First-principles data

Within PBEsol, In8P7As (Cm, #8) is found to have a unit cell volume of 828.3 Å³ and a number of atoms in the cell of 32.

Within PBE, Nb3TaP4 (Pmm2, #25) is found to have a volume of the conventional unit cell of 127.8 Å³ and a number of atoms in the cell of 8.

Within r²SCAN+rVV10, ZnPO3I (P21, #4) is found to have a cell volume (Z = 2) of 241.4 Å³.

cubic BiAgCs2Cl6 was studied in MS2, where its volume of the conventional unit cell equals 1262 Å³, its number of atoms in the cell equals 40 and its volume per atom equals 31.55 Å³.

Within PBEsol, ZnCs2Si (Cmcm, #63) is found to have a unit cell volume (Z = 4) of 576.1 Å³ and a volume per atom of 36.00 Å³.

Within PET-OMat-S (machine-learned potential), Al8Ga4PtNiLa2 (I4/mmm, #139) is found to have a volume of the unit cell (Z = 2) of 603.3 Å³.

TcP (Pnma, #62) was studied in r2SCAN, where its cell volume (Z = 4) equals 108.2 Å³.

Within AM05, Ni3Si2 (P-6m2) is found to have a unit-cell volume of 58.11 Å³ and a number of formula units Z of 1.

PtSi2 (Pa-3, #205) was studied in PBE, where its volume of the conventional unit cell (Z = 4) equals 206.3 Å³.

Within SevenNet-0 (machine-learned potential), Y2Ta2C3 (C2/m) is found to have a cell volume V of 222.5 Å³ and a number of formula units Z of 2.

PdK2BrF3 (Amm2, #38) was studied in r2SCAN, where its unit-cell volume (14 atoms) equals 282.0 Å³.

Within EAM (force field), Pt3W (R-3m, #166) is found to have a volume of the unit cell (hexagonal axes) of 185.6 Å³, a number of atoms in the cell of 12 and a volume per atom of 15.47 Å³.

Within r2SCAN, CaZr4O9 (C2/m) is found to have a volume of the conventional unit cell (Z = 4) of 695.5 Å³.

Zr3O8Te (P-1, #2) was studied in r2SCAN, where its unit cell volume equals 295.7 Å³ and its number of formula units Z equals 2.

Within r2SCAN, ZrCu2Sr2Se5 (C2/m, #12) is found to have a volume of the conventional unit cell of 469.4 Å³ and a number of formula units Z of 2.

PtPdFr2O4 (Amm2, #38) was studied in HISS, where its volume of the unit cell (Z = 2) equals 404.5 Å³.